YBiTe3 [Fddd, orthorhombic], temperature: 600, bands: hse06, carriers: holes, doping: 19 / AMSET without the carriers' screening of phonons (r2SCAN's bands fitted to HSE06's, with spin-orbit coupling) / thermoelectric power from AMSET for 10¹⁹ holes/cm³ at 600 K 278 μV K⁻¹ / AMSET-calculated p-type power factor maximized over carrier concentration at 600 K 4.8 μW/(cm K²) / (S²σ)_max for hole doping along the highest-PF axis (AMSET, T = 600 K) 8.6 μW/(cm K²) / ratio of the maximum p-type power factor along the best axis to the worst-axis power factor at the same carrier concentration (AMSET, 600 K) 10.4 / p-type zT_max at 600 K for an assumed κ_lat 0.23
Sr2ZnTe2F2 [P-4m2, tetragonal] / DFT-r2SCAN / ΔEf -2.5 eV per atom
LaIrZn (11-20) [P-6m2, hexagonal], 6.5 Å thin film / GAM / work function φ 3.5 eV
Ta2Se2S [P2_1/m, monoclinic] / DFT-r2SCAN / atomic volume 20 Å³/atom
terbium orthophosphate (TbPO4) [P2_1/c, monoclinic] / DFT-r2SCAN / second-order elastic constant C11 268 GPa / second-order elastic constant C12 73.0 GPa / second-order elastic constant C13 95.3 GPa / second-order elastic constant C22 258 GPa / second-order elastic constant C23 93.9 GPa / second-order elastic constant C33 211 GPa
scandium oxysulfide (Sc2O2S) [P-3m1, trigonal], +3% biaxial strain parallel to (0001), zero out-of-plane strain / DFT-HSE06 / calculated smallest direct gap 3.846 eV
Ba3MgTe2S3 [P2_1, monoclinic] / r2SCAN+rVV10 / atomic volume 31 Å³/atom
Fm-3m Th(111) on Fm-3m CaF2(111) / r2SCAN+rVV10 / shortest distance across the interface 2.53 angstrom